compound	space group	method	remark	net magnetic moment [μB per formula unit]
Mg2PdAg	Fm-3m	DFT-r2SCAN	-	0.00
Li2Sr2BeO4	P-1	DFT-r2SCAN	-	0.00
SrSnO2	C2/c	DFT-r2SCAN	-	0.00
CrWPt10	I4/mmm	r²SCAN+rVV10	doubtful; another spin order may be lower	2.83
copper(II) metaarsenite	P4_2/mbc	DFT-r2SCAN	-	1.00
NaCl-type erbium phosphide	-	TPSS	not the ground state	2.90
Co3RuPtNi3	Fmmm	DFT-PBEsol	another spin order may be lower	7.46
FeNi2	P-6m2	DFT-PBE	another spin order may be lower	3.82
Ba4CoOS4	P4/nmm	DFT-r2SCAN	-	0.00
Sn2Cr3Se8	C2/m	DFT-r2SCAN	other calculations of this phase find no net moment	8.38
Zr2Ti3BSb3	P6_3/mcm	r²SCAN+rVV10	-	0.00
Ti4Co2Al5	P2/m	DFT-r2SCAN	-	0.00
TiCoRh2	P4/mmm	DFT-r2SCAN	-	2.41
Rb2PdPtS3	Fmmm	r²SCAN+rVV10	-	0.00
BaCaCl4F16	I-4	r²SCAN+rVV10	-	0.00
CsP2	R-3m	DFT-r2SCAN	-	0.3
CaHfN2	R-3m	DFT-PBEsol	-	0.00
Co3NiRu4	Im-3m	WC	another spin order may be lower	5.27
KSc32As28Te8	P-6m2	r²SCAN+rVV10	-	0.00
TiVP4O14	P1	WC	another spin order may be lower	1.0
Nb6As7	P-6m2	DFT-r2SCAN	-	0.00
ScVAs2Te2	Imm2	DFT-r2SCAN	-	0.00
GdZrF7	P21	r²SCAN+rVV10	the magnetic order is undecided	0.00
NiRhSn4	P4/mmm	DFT-r2SCAN	-	0.00
NiCrS2	R3m	r²SCAN+rVV10	-	2.10
palladium disulfide	C2/c	r²SCAN+rVV10	-	0.00
Cs2MgV8Si16O46	P1	r²SCAN+U+rVV10	the magnetic order is undecided	0.00
Cs6PdPt2	P-62m	DFT-PBE	-	0.00
MgNiTiO(PO4)2	Pnma	r²SCAN+U	-	2.00
Na15LiSi7O20(O2)2	P1	DFT-HSE06	-	0.00
MnFe3Co2	Cmmm	DFT-r2SCAN	another spin order may be lower	14.80
TmCuGa3	I4mm	DFT-r2SCAN	4f moments left out	0.00